Computed values

## C$_{20}$H$_{22}$CuN$_4$O$_8$ (No. 2)
r2SCAN+rVV10 results
spin splitting between the valence band edges: 0.00 eV
onset of opposite-spin states above the bottom of the conduction band: 1.04 eV